Calculated properties

Compound, Symmetry, Functional, Result
AlTi4N3, "P63/mmc, no. 194", r2SCAN, product of resistivity and electron mean free path along the least favourable axis 55.4 ×10⁻¹⁶ Ω m²
Pd5AgBi, "P4/mmm, no. 123", r2SCAN, product of resistivity and electron mean free path along the least favourable axis 12.8 ×10⁻¹⁶ Ω m²
LaZnC, C2/m, r2SCAN, product of resistivity and electron mean free path along the least favourable axis 32.2 ×10⁻¹⁶ Ω m²; degree of spin polarization of the current 0.0 %
La3AsN, "C2/m, no. 12", r²SCAN+rVV10, product of resistivity and electron mean free path along the least favourable axis 86.5 ×10⁻¹⁶ Ω m²
Ba2SrIn3, "Cmmm, no. 65", r2SCAN, product of resistivity and electron mean free path along the least favourable axis 39.2 ×10⁻¹⁶ Ω m²
RhGaGe, "Ima2, no. 46", r2SCAN, product of resistivity and electron mean free path along the least favourable axis 13.8 ×10⁻¹⁶ Ω m²
Cu6Al5, "Cmmm, no. 65", r2SCAN, product of resistivity and electron mean free path along the least favourable axis 15.3 ×10⁻¹⁶ Ω m²
ThCr2Si2-type PrNi2As2, I4/mmm, r2SCAN, product of resistivity and electron mean free path along the least favourable axis 16.8 ×10⁻¹⁶ Ω m²